First-principles data

compound & space group & functional & result & experiment \\
\hline
oldhamite (calcium sulphide) & - & GW (G0W0@PBE) & calculated band-gap energy 3.96 eV & band gap = 4.43 eV (NaCl type, single crystal, 2 K, indirect, X conduction band to Γ valence band) \\
Sr$_{3}$As$_{11}$P$_{3}$ & P2$_{1}$ & r2SCAN+rVV10 & lowest optical phonon frequency at Γ 29 cm^-1; maximum phonon frequency ω$_{max}$ at Γ (with NAC) 360 cm^-1 & - \\